At the PBEsol level, MgP2 (space group Pna21) shows a lowest zone-centre optic mode frequency (negative when imaginary) of 61.05 cm⁻¹, an average high-frequency dielectric constant of 7.884 and a static refractive index n(0) averaged over directions of 2.808.
At the vdW-DF-cx level, cubic BaF2 (space group Fm-3m) shows a formation energy per atom of -3.98 eV/atom. In experiments on it, the formation enthalpy is -287 kcal/mol (298 K).
At the r2SCAN level, Ho3Cu4Ge4 (space group Immm) shows a Ho 5d PDOS at EF (states/eV/Ho atom) of 0.30, a Cu 3d PDOS at EF (states/eV/Cu atom) of 0.081, a Ge 4s PDOS at EF (states/eV/Ge atom) of 0.011 and a Ge 4p PDOS at EF (states/eV/Ge atom) of 0.16.
According to r2SCAN, MgMn4S5 (space group I4/mmm) has a ρ_calc of 3.87 g/cc, a formation energy with respect to competing phases of 37 meV atom⁻¹ and a cohesive energy of 4.13 eV/atom.
According to r²SCAN shifted to the HSE06 gap, PrPtF7 (space group P21/c) has a refractive index nb at 589 nm of 1.62, an index of refraction at 589 nm almost perpendicular to the ab-plane of 1.62 and an index of refraction at 3° to the a-axis for a wavelength of 589 nm of 1.63.
According to r2SCAN, Ag4AuZn (space group Amm2) has an imaginary part of the interband dielectric function at 3 eV of 3.0 and an imaginary part of the interband dielectric function at 5 eV of 3.9.
At the r²SCAN+U level, GaCrF4 (space group C2/c) shows a stiffness matrix element C46 of -6.2 GPa.
At the r²SCAN+rVV10 level, Ba5Ga4Te4S7 (space group Imm2) shows a formation energy per atom of -1.60 eV/atom.